## Sr2CaZn (P4/mmm), neutral Ca vacancy, Ca-rich
r2SCAN results
formation energy before geometry optimization: 1.11 eV

## orthorhombic Zr2Pt4Al3 (Cmce, orthorhombic)
r2SCAN results
mean Bader basin volume V_Bader of Zr: 13.9 Å^3
mean Bader basin volume V_Bader of Pt: 26.2 Å^3
mean Bader basin volume V_Bader of Al: 5.7 Å^3